Crystal, Symmetry, Functional, "Unit cell volume (hexagonal axes, Z = 3) [Å³]"
indium sulfide, R-3m, HSE06+D3, 321.6